Computed values

(010) cobalt arsenide sulfide surface (space group Pmn21, No. 31), S termination above Co by r2SCAN => change in distance of the outermost S atoms from the slab midplane on relaxation -0.14 Å
(001) tantalum diantimonide surface (space group C2/m, No. 12), Sb termination above Ta by r2SCAN => change in distance of the outermost Sb atoms from the slab midplane on relaxation -0.28 Å
(101) CaSi3 surface (space group I4/mmm, No. 139), a half layer of Si termination above Ca by r2SCAN => change in distance of the outermost Si atoms from the slab midplane on relaxation -0.08 Å
(110) Ca2Bi surface (space group I4/mmm, No. 139), a half layer of Ca termination above CaBi by r2SCAN+rVV10 => change in distance of the outermost Ca atoms from the slab midplane on relaxation -0.14 Å
(110) Er2Ni2In surface (space group Cmmm, No. 65), Er termination above Ni by r2SCAN => change in distance of the outermost Er atoms from the slab midplane on relaxation -0.13 Å
Li2U3O7(PO4)2 (space group I41/amd), (103) surface, ending in O over Li, UO3 (out of U2O5), O, P, O, UO2 (out of U2O5), O, OP and UO4 by r2SCAN => change in distance of the outermost O atoms from the slab midplane on relaxation 0.02 Å
(101) HfTaSn surface (space group I4/mmm, No. 139), a half layer of Ta termination above Sn by r2SCAN => change in distance of the outermost Ta atoms from the slab midplane on relaxation -0.61 Å
La2Pd4Pt2B (space group I4/mmm), (101) surface, ending in LaPd2Pt over B by r2SCAN => change in distance of the outermost Pt atoms from the slab midplane on relaxation -0.09 Å, change in distance of the outermost La atoms from the slab midplane on relaxation 0.20 Å, change in distance of the outermost Pd atoms from the slab midplane on relaxation -0.09 Å